Sm2CoGa8 (P4/mmm) | r2SCAN | E above hull 42 meV atom⁻¹ | N(E_F) 0.35 per eV per atom | bare Sommerfeld coefficient 9.1 mJ/(mol K²) | mass per unit volume 7.58 g/cm^3
Cs3Pb2CeSe6 (No. 12) | r²SCAN+rVV10 | E above hull 45 meV atom⁻¹ | cohesive energy 3.68 eV per atom | N(E_F) 0.56 per eV per atom | bare Sommerfeld coefficient 15.7 mJ/(mol K²) | mass per unit volume 5.80 g/cm^3 | ΔH_f (incl. SOC) -1.222 eV per atom
rutile VO2 (P42/mnm) | PBEsol+DMFT | Sommerfeld parameter γ 20.916 mJ/(mol K²)
Co2Al3 (No. 164) | PBEsol+DMFT | Sommerfeld parameter γ 13.675 mJ/(mol K²)
B2AsSb (No. 160) | PBEsol | S_298.15 73.24 J/(mol K)
SrYScTe4 (No. 62) | r²SCAN, quasi-harmonic to first order, at constant pressure, with the electrons' part, if any | heat capacity at constant pressure at 300 K (r2SCAN) 172.9 J/(mol K)
Hf2ZrC2 (R-3m) | r2SCAN | E above hull 42 meV atom⁻¹ | cohesive energy 7.60 eV per atom | N(E_F) 0.49 per eV per atom | bare Sommerfeld coefficient 5.80 mJ/(mol K²) | mass per unit volume 10.31 g/cm^3 | ΔH_f (incl. SOC) -0.875 eV per atom
Ni3Ga4 phase | r2SCAN | relative volume of formation -15.8 % | formation enthalpy -275.8 kJ/mol | E_hull (compound itself excluded from the hull) 7.7 kJ/mol
RbFeSe2 (No. 15) | r²SCAN+rVV10 | S_vib(50 K) 31.2 J/(mol K) | S_vib(100 K) 72.4 J/(mol K) | S_vib(200 K) 129.6 J/(mol K) | S_vib(298 K) 166.8 J/(mol K) | S_vib(600 K) 234.4 J/(mol K) | S_vib(1000 K) 285.2 J/(mol K)
Ba4InN (No. 63) | r²SCAN+rVV10 | E above hull 15 meV atom⁻¹ | cohesive energy 3.26 eV per atom | N(E_F) 0.62 per eV per atom | bare Sommerfeld coefficient 8.82 mJ/(mol K²) | mass per unit volume 4.92 g/cm^3
Ni8Sn (No. 139), +3% biaxial strain in the (001) plane | PBEsol+DMFT | Sommerfeld parameter γ 82.089 mJ/(mol K²)
YZr2 (No. 63) | r2SCAN | E above hull 72 meV atom⁻¹ | cohesive energy 5.09 eV per atom | N(E_F) 0.94 per eV per atom | bare Sommerfeld coefficient 6.63 mJ/(mol K²) | mass per unit volume 5.73 g/cm^3
YMn2GeSi (No. 107) | r2SCAN | E above hull 4 meV atom⁻¹ | cohesive energy 4.43 eV per atom | N(E_F) 0.69 per eV per atom | bare Sommerfeld coefficient 8.10 mJ/(mol K²) | mass per unit volume 5.72 g/cm^3
Sr3CaCuCo3O12 (Pm) | r²SCAN+U | E above hull 103 meV atom⁻¹ | N(E_F) 0.26 per eV per atom | bare Sommerfeld coefficient 12.2 mJ/(mol K²) | mass per unit volume 5.51 g/cm^3
Ru3Al2B2 (No. 65) | r2SCAN | E above hull 81 meV atom⁻¹ | cohesive energy 6.01 eV per atom | N(E_F) 0.35 per eV per atom | bare Sommerfeld coefficient 5.81 mJ/(mol K²) | mass per unit volume 8.08 g/cm^3
AgIn2AsS2 (I-4m2) | r²SCAN+rVV10 | heat capacity C_v at 50 K 55.8 J/(mol K) | heat capacity C_v at 100 K 95.4 J/(mol K) | heat capacity C_v at 200 K 130.2 J/(mol K) | heat capacity C_v at 298 K 139.8 J/(mol K) | heat capacity C_v at 600 K 147.0 J/(mol K) | heat capacity C_v at 1000 K 148.8 J/(mol K)